According to DFT (r2SCAN), crystalline NbC on amorphous ZrO2 (remark: a learned potential made the glass; this method failed its lab check) has an effective work function of 4.108 eV.
At the DFT (r2SCAN) level, BaPt on amorphous HfO2 (remark: a learned potential made the glass; this method failed a lab check: effective work function on HfO₂) shows an effective work function of 3.26 eV.
According to DFT (r2SCAN), Zn3Sn on amorphous SiO2 (remark: a learned potential made the glass) has an effective work function of 4.285 eV, a work function of the parted electrode of 4.293 eV and a unrelaxed work of separation of 0.122 J/m².
According to DFT (r2SCAN), largely disordered ReTl on amorphous ZrO2, with 7 O/nm² at the interface (remark: a learned potential made the glass; this method failed its lab check) has an effective work function of 4.718 eV.
At the DFT (r2SCAN) level, Lu3Hf on amorphous SiO2 (remark: a learned potential made the glass) shows an effective work function of 3.317 eV, a work function of the parted electrode of 2.928 eV and a unrelaxed work of separation of 3.285 J/m².
At the DFT (r2SCAN) level, crystalline Zr3Mo on amorphous HfO2 (remark: a learned potential made the glass; this method failed its lab check) shows an effective work function of 3.676 eV.
According to DFT (r2SCAN), Ga3Al on amorphous HfO2 (remark: a learned potential made the glass; this method failed a lab check: effective work function on HfO₂) has an effective work function of 3.694 eV.
According to DFT (r2SCAN), crystalline Mo3VN4 on amorphous ZrO2 (remark: a learned potential made the glass; this method failed its lab check) has an effective work function of 3.970 eV.
At the DFT (r2SCAN) level, crystalline Ru3Pt on amorphous ZrO2 (remark: a learned potential made the glass; this method failed its lab check) shows an effective work function of 4.857 eV.
At the DFT (r2SCAN) level, Zn3La on amorphous ZrO2 (remark: a learned potential made the glass; this method failed a lab check: effective work function on HfO₂) shows an effective work function of 3.636 eV.
According to DFT (r2SCAN), Ni3Fe on amorphous HfSiO4 (remark: a learned potential made the glass; this method failed a lab check: effective work function on HfO₂) has an effective work function of 4.51 eV.
At the DFT (r2SCAN) level, V3Ti on amorphous Al2O3 (remark: a learned potential made the glass; this method failed a lab check: effective work function on HfO₂) shows an effective work function of 3.800 eV.